First-principles data

paramontroseite VO2 (Pnma), biaxially strained by -1% in the (001) plane | DFT-r2SCAN | longest distance from V to its first shell of neighbours: 2.089 Å | strain normal to the (001) plane: 0.851 %
alpha-Zn2V2O7 (C2/c), at 1.5 GPa | DFT-r2SCAN | longest distance from V to its first shell of neighbours: 1.766 Å | change in volume: -3.172 %